Q: What does r2SCAN give for MnPd4Pt (P2/m)?
A: The stiffness coefficient c$_{46}$ is 24.0 GPa.

Task: estimate the r2SCAN+rVV10 result for Zn$_{4}$GeTe$_{5}$ (Imm2, no. 44).
Answer: formation enthalpy -0.34 eV/atom

Task: estimate the r2SCAN result for a pair made of a strontium dopant on a zirconium site and a strontium dopant on a zirconium site in monoclinic zirconium oxide (remark: the host may rearrange around Sr_Zr–Sr_Zr(-2); the host may rearrange around Sr_Zr(0)).
Answer: E$_{b}$ (energy cost of separating the pair) for Sr$_{\mathrm{Zr}}$[2−] + Sr$_{\mathrm{Zr}}$[0] -> (Sr$_{\mathrm{Zr}}$-Sr$_{\mathrm{Zr}}$)[2−] 1.06 eV

Q: What does r2SCAN give for fergusonite-type europium orthotantalate?
A: The root mean square displacement (RMSD) of O along the crystallographic a axis at 298 K is 0.079 Å, the RMS atomic displacement (O, b axis, 298 K) is 0.078 Å and the rms displacement of O along c at 298 K is 0.080 Å.

Task: estimate the PBEsol result for BaCaCu2P2 (P-3m1).
Answer: lowest zone-center optical phonon frequency (negative if imaginary) 92.73 1/cm

Q: What does r2SCAN give for Zr$_{8}$Y$_{2}$O$_{19}$ (P-4m2, no. 115)?
A: The n-type DOS effective mass is 0.93 m_0, the effective density of states in the conduction band at 300 K is 2.3e+19 per cm³, the energy distance from the lowest conduction band to the next is 1.60 eV, the hole effective mass m$_{p}$* is 8.8 m_0, the m$_{h}$* (DOS) is 6.8 m_0 and the hole effective density of states (Nv) at 300 K is 4.4e+20 per cm³.

Q: What does r2SCAN+U+rVV10 give for Rb$_{2}$CrCl$_{4}$ (dirubidium tetrachlorochromate) (I4/mmm, no. 139)?
A: The Cr 3d PDOS at E$_{F}$ (states/eV/Cr atom) is 0.51 and the Cl 3p PDOS at E$_{F}$ (states/eV/Cl atom) is 0.040.

Q: What does r2SCAN with HSE06 band edges give for C on O's site in Nb2O2(SO4)3 (Pna21) (site 4a at 0.21 0.47 0.04, in the growth that favours it most)?
A: The formation energy ΔE$_{f}$ with the Fermi level at the center of the bandgap is 4.56 eV.

Q: What does rVV10 give for NbOCl$_{2}$Br (C2/m, no. 12) (at 4 gigapascals)?
A: The lowest zone-center optical phonon frequency (negative if imaginary) is -54.86 1/cm.

Task: estimate the PET-OMAD-S+D3(BJ) (machine-learned potential) result for Bi$_{4}$Sr$_{4}$K$_{2}$RbCs (I4mm, no. 107) ((001) biaxial strain, ε = +1.6%).
Answer: E(ε) − E(0) 1.437 meV/atom and mean in-plane stress σ$_{∥}$ (positive = tensile) 0.323 GPa

Q: What does r2SCAN give for PaRb$_{2}$O$_{4}$ (I4/mmm, no. 139)?
A: The interband imaginary permittivity ε″ at 3 eV is 1.9 and the interband imaginary permittivity ε″ at 5 eV is 1.7.

Task: estimate the r2SCAN+U result for NpNiMgO$_{6}$ (C2/c, no. 15).
Answer: hull distance 122 meV/atom, crystal density 6.74 g/cm^3 and formation energy per atom including spin-orbit coupling -2.291 eV/atom

Q: What does r2SCAN+rVV10 give for ZrCu$_{4}$Te$_{4}$ (I-42m, no. 121) (at T = 600 K)?
A: The intragrain lattice thermal conductivity along a for a grain size of 100 nm is 1.2 W/(m K), the lattice thermal conductivity along the b axis within a single 100 nm grain is 1.2 W/(m K) and the κ$_{L}$ along c in a single 100 nm grain is 1.0 W/(m K).

Task: estimate the r2SCAN+rVV10 result for BAsO$_{3}$ (R3, no. 146).
Answer: magnetic moment per atom 0.00 Bohr magnetons per atom

Q: What does r2SCAN give for Al$_{2}$Ga$_{2}$NP$_{3}$ (C2, no. 5)?
A: The formation enthalpy is -0.64 eV/atom.

Q: What does r2SCAN give for Ca$_{4}$TbO(BO$_{3}$)$_{3}$ (terbium calcium oxyborate) (Cm, no. 8)?
A: The electron band mass is 0.67 m_0.